| compound | theory | density [g/cm³] | energy above competing phases [meV/atom] | cohesive energy [eV/atom] | lab value |
|---|---|---|---|---|---|
| corundum-type lutetium sulfide | r2SCAN | 6.26 | 16 | 5.81 | density 6.26 g/cm³ (corundum) |